Simulation summary

CdO₆PtSn₂ (space group Cmmm) was studied in HISS, where its unit cell volume equals 245.6 Å³ and its number of formula units Z equals 2.